perovskite yttrium scandate, hydrogen interstitial (H_i), in the growth that favours it most
functional: r2SCAN with HSE06 band edges
remark: further charges may be stable
E_form (E_F at midgap): 1.42 eV

BaYCuTe3 (space group Cmcm), Mg on Y's site, in the growth that favours it most
functional: r2SCAN+rVV10 with HSE06 band edges
E_form (E_F at midgap): 0.07 eV

YAg2GaS4 (space group No. 1), magnesium atom occupying a gallium lattice site (Mg_Ga), site 1a at 0.43 0.55 0.52, in the growth that favours it most
functional: r2SCAN with HSE06 band edges
remark: further charges may be stable
E_form (E_F at midgap): -0.66 eV

Sr2YAlTe5 (space group No. 36), magnesium atom occupying an aluminum lattice site (Mg_Al), in the growth that favours it most
functional: r2SCAN+rVV10 with HSE06 band edges
E_form (E_F at midgap): 0.12 eV

α-magnesium bismuthide, scandium atom occupying a magnesium lattice site (Sc_Mg), site 1a at 0 0 0, in the growth that favours it most
functional: r2SCAN+rVV10 with HSE06 band edges
remark: further charges may be stable
E_form (E_F at midgap): 0.10 eV

CaZnF4 (space group I41/a), Zn on Ca's site, in the growth that favours it most
functional: r2SCAN with HSE06 band edges
remark: further charges may be stable
E_form (E_F at midgap): 0.67 eV

ordered ZrSe0.5S1.5 (space group No. 12), sulfur-on-selenium antisite defect (S_Se), in the growth that favours it most
functional: r2SCAN+rVV10 with HSE06 band edges
E_form (E_F at midgap): -0.01 eV

GaAl3Sb4 (space group P-43m), interstitial H, in the growth that favours it most
functional: r2SCAN+rVV10 with HSE06 band edges
E_form (E_F at midgap): 1.94 eV

KBi2CuS4 (space group Cmc21), Tb on Bi's site, site 4a at 0 0.35 0.21, in the growth that favours it most
functional: r2SCAN with HSE06 band edges
E_form (E_F at midgap): 0.22 eV

chalcopyrite silver indium telluride, silver vacancy (V_Ag), in the growth that favours it most
functional: r2SCAN+rVV10 with HSE06 band edges
E_form (E_F at midgap): 0.07 eV

Mg4P6N12S (space group No. 217), nitrogen-on-sulfur antisite defect (N_S), in the growth that favours it most
functional: r2SCAN with HSE06 band edges
E_form (E_F at midgap): 0.63 eV

NaZnPO4 (space group P21/c), Li on Zn's site, in the growth that favours it most
functional: r2SCAN with HSE06 band edges
remark: further charges may be stable
E_form (E_F at midgap): 0.33 eV

alpha-germanium telluride (space group No. 160), vanadium atom occupying a germanium lattice site, in the growth that favours it most
functional: r2SCAN+rVV10 with HSE06 band edges
E_form (E_F at midgap): 0.77 eV

ordered Hf0.75Ti0.25O2 (space group No. 121), aluminum atom occupying a titanium lattice site (Al_Ti), in the growth that favours it most
functional: r2SCAN with HSE06 band edges
remark: further charges may be stable
E_form (E_F at midgap): -0.05 eV

AgCd2InS4 (space group No. 121), lithium atom occupying a cadmium lattice site (Li_Cd), in the growth that favours it most
functional: r2SCAN+rVV10 with HSE06 band edges
E_form (E_F at midgap): 0.43 eV

Cu2CdSiS4 (space group Pmn21), Mg on Cu's site, in the growth that favours it most
functional: r2SCAN with HSE06 band edges
remark: further charges may be stable
E_form (E_F at midgap): 0.81 eV

orthorhombic CaTiO3 (space group Pnma), interstitial Ti, in the growth that favours it most
functional: r2SCAN with HSE06 band edges
remark: further charges may be stable; By its imaginary polar vibration the perfect crystal would distort at 0 K, and these numbers are for the undistorted form
E_form (E_F at midgap): -3.70 eV

wurtzite GaP (space group P63mc), interstitial P, in the growth that favours it most
functional: r2SCAN with HSE06 band edges
E_form (E_F at midgap): 3.60 eV

CaGe2O5 (space group No. 55), native calcium interstitial (Ca_i), in the growth that favours it most
functional: r2SCAN with HSE06 band edges
remark: further charges may be stable
E_form (E_F at midgap): 3.95 eV

CsSmSiS4 (space group No. 19), samarium vacancy (V_Sm), in the growth that favours it most
functional: r2SCAN+rVV10 with HSE06 band edges
remark: further charges may be stable
E_form (E_F at midgap): 1.60 eV

CuIn2PS2 (space group I-4m2), interstitial H, in the growth that favours it most
functional: r2SCAN with HSE06 band edges
E_form (E_F at midgap): 1.23 eV

spinel zinc gallate (space group No. 227), zinc vacancy (V_Zn), in the growth that favours it most
functional: r2SCAN with HSE06 band edges
E_form (E_F at midgap): 3.54 eV

Pt2SnS6 (space group No. 12), native platinum interstitial (Pt_i), in the growth that favours it most
functional: r2SCAN+rVV10 with HSE06 band edges
E_form (E_F at midgap): 1.92 eV

La3ZnGaSe7 (space group No. 173), silicon atom occupying a gallium lattice site (Si_Ga), in the growth that favours it most
functional: r2SCAN+rVV10 with HSE06 band edges
remark: further charges may be stable
E_form (E_F at midgap): 0.27 eV